Simulation summary

At the GFN1-xTB (tight binding) level, rhombohedral ordered Ga0.5Al0.5P (#160) shows a unit cell volume (hexagonal axes) of 262.9 Å³ and a number of atoms in the cell of 12.
According to r²SCAN, Al2PAs (P-4m2) has a volume of the conventional unit cell of 173.1 Å³ and a number of formula units Z of 2.
According to r²SCAN, monoclinic Sr2La3Nb3O14 (#4) has a volume of the conventional unit cell of 640.2 Å³, a number of atoms in the cell of 44 and a volume per atom of 14.55 Å³.
According to HSE06, MgZrNi2Bi2 (I-42d) has a unit cell volume of 475.0 Å³, a number of formula units Z of 4 and a volume per atom of 19.79 Å³.
At the r²SCAN+U level, TiF3 (C2/c) shows a unit cell volume (16 atoms) of 221.1 Å³.
At the HSE06 level, orthorhombic Zr2Ti2SiGe (#74) shows a unit cell volume of 425.9 Å³ and a number of formula units Z of 4.
At the LDA level, ZrNbCN (P4/mmm) shows a conventional cell volume (Z = 1) of 44.94 Å³ and a volume per atom of 11.24 Å³.
According to SevenNet-0 (machine-learned potential), trigonal InB3P3Sb (#156) has a unit cell volume (Z = 1) of 128.8 Å³.
At the r²SCAN level, CaVO3(OH) (P1) shows a cell volume V of 337.4 Å³, a number of formula units Z of 4 and a volume per atom of 12.05 Å³.
At the PBE level, NiAuSn2 (P-3m1) shows a cell volume of 80.94 Å³ and a number of formula units Z of 1.
At the PBEsol level, LiAuH2 (R-3m) shows a unit-cell volume (hexagonal axes) of 120.6 Å³ and a number of atoms in the cell of 12.
At the revTPSS level, Au3Be4 (R-3) shows a unit cell volume (hexagonal axes) of 507.8 Å³ and a number of formula units Z of 6.
At the r²SCAN+rVV10 level, monoclinic Te2S7 (#5) shows a cell volume V (Z = 2) of 478.1 Å³.
At the LDA level, C15 ZrCr2 (Fd-3m) shows a unit-cell volume (24 atoms) of 340.3 Å³.
According to SevenNet-l3i5 (machine-learned potential), Sr2TiSnO6 (P4/mcc) has a unit cell volume (Z = 2) of 260.1 Å³.
According to SevenNet-0 (machine-learned potential), tetragonal HfGeSi2O8 (#82) has a volume of the conventional unit cell of 227.1 Å³ and a number of atoms in the cell of 24.
According to rVV10, Ni2SeS3 (P-3m1) has a conventional cell volume (12 atoms) of 203.1 Å³ and a volume per atom of 16.92 Å³.
According to PBEsol, SnGe3Si2As8 (Pm) has a volume of the unit cell of 340.8 Å³, a number of formula units Z of 1 and a volume per atom of 24.34 Å³.
At the rev-vdW-DF2 level, Cu2TeI (R3m) shows a volume of the conventional unit cell (hexagonal axes) of 316.2 Å³ and a number of atoms in the cell of 12.
At the r²SCAN level, monoclinic Cr7C5 (#12) shows a volume of the unit cell (Z = 2) of 220.6 Å³ and a volume per atom of 9.190 Å³.
At the PBE+U level, orthorhombic Sr2Ni2O5 (#55) shows a conventional cell volume (Z = 2) of 231.5 Å³ and a volume per atom of 12.86 Å³.
At the HSEsol level, tetragonal TlInTe2 (I4/mcm) shows a cell volume V (Z = 4) of 510.6 Å³ and a volume per atom of 31.91 Å³.
According to r²SCAN, Han purple (BaCuSi2O6) (#139) has a volume of the unit cell of 555.6 Å³ and a number of atoms in the cell of 40.
According to PBEsol, NaBi2S3F (P21/m) has a unit-cell volume of 313.6 Å³ and a number of formula units Z of 2.